DFT results

Task: estimate the r2SCAN+SOC result for TiMoCN (P-6, no. 174).
Answer: volume of the unit cell (Z = 3) 130.0 Å³

Q: What does rigid-ion Morse (force field) give for BaCaZr2O6 (P4/mmm, no. 123)?
A: The unit cell volume (10 atoms) is 143.9 Å³.

Q: What does DFT-LDA give for Sb4Se3Te3 (Cm, no. 8)?
A: The cell volume is 567.8 Å³ and the number of formula units Z is 2.

Q: What does r2SCAN+SOC give for Sr4P2BrI (R-3m, no. 166)?
A: The unit cell volume (hexagonal axes) is 800.8 Å³ and the number of atoms in the cell is 24.

Q: What does DFT (PBEsol) give for indium monoantimonide (InSb)?
A: The volume of the unit cell is 277.4 Å³ and the number of atoms in the cell is 8.

Task: estimate the DFT (PBEsol) result for Pb3SeTe2 (I4/mmm, no. 139).
Answer: unit cell volume (12 atoms) 381.9 Å³

Q: What does LAK give for lonsdaleite (C) (P63/mmc)?
A: The volume of the unit cell (4 atoms) is 22.96 Å³.

Q: What does DFT (PBEsol) give for CdZnSe2 (P3m1, no. 156)?
A: The unit-cell volume is 100.6 Å³ and the number of formula units Z is 1.

Task: estimate the SevenNet-0 (machine-learned potential) result for Ti2Nb3 (R-3m, no. 166).
Answer: unit-cell volume (hexagonal axes, 15 atoms) 267.3 Å³

Q: What does r2SCAN meta-GGA give for BaSrGa2Se5 (Pca21)?
A: The volume of the conventional unit cell (Z = 8) is 2030 Å³.

Task: estimate the DFT (PBEsol) result for Co4InAlB4 (Cmmm, no. 65).
Answer: cell volume 189.6 Å³, number of formula units Z 2 and volume per atom 9.478 Å³

Q: What does rSCAN give for Ti4AlN2S (P-6m2, no. 187)?
A: The cell volume (8 atoms) is 100.9 Å³.

Q: What does r2SCAN+SOC give for L12 HfPt3?
A: The unit cell volume is 64.14 Å³ and the number of atoms in the cell is 4.

Task: estimate the r2SCAN+U result for iron monoxide (FeO) (C2/m, no. 12).
Answer: unit cell volume (16 atoms) 165.0 Å³

Q: What does r2SCAN meta-GGA give for Y2Hf2O5S2 (I4/mmm)?
A: The unit cell volume (Z = 2) is 361.9 Å³ and the volume per atom is 16.45 Å³.

Q: What does r2SCAN meta-GGA give for Ba2Au6SnSb (C2/m, no. 12)?
A: The unit cell volume is 535.2 Å³ and the number of atoms in the cell is 20.

Task: estimate the r2SCAN+rVV10 result for Na2C2O4 (P21/c).
Answer: conventional cell volume 181.9 Å³ and number of atoms in the cell 16

Q: What does PET-MAD-S 1.6 (machine-learned potential) give for SrCa3Zn2As4 (Amm2)?
A: The unit cell volume (20 atoms) is 578.6 Å³ and the volume per atom is 28.93 Å³.

Q: What does r2SCAN meta-GGA give for Mg2AuInSe4 (Cm, no. 8)?
A: The unit cell volume (Z = 2) is 431.3 Å³.

Q: What does DFT (PBEsol) give for alpha-AlF3 (R-3c)?
A: The cell volume (hexagonal axes) is 269.5 Å³ and the number of formula units Z is 6.

Task: estimate the r2SCAN+D3(BJ) result for fluorite cadmium difluoride.
Answer: volume of the conventional unit cell 156.5 Å³ and number of atoms in the cell 12

Task: estimate the HSE06 hybrid DFT result for Au2Ag7 (P-31m, no. 162).
Answer: cell volume V (Z = 1) 158.8 Å³

Q: What does r2SCANh give for Ca8ZrTi15O40 (Cm)?
A: The volume of the conventional unit cell is 1644 Å³, the number of atoms in the cell is 128 and the volume per atom is 12.84 Å³.

Q: What does DFT (PBEsol) give for GaAl2B2Sb5 (R3m, no. 160)?
A: The unit-cell volume (hexagonal axes, Z = 3) is 729.5 Å³.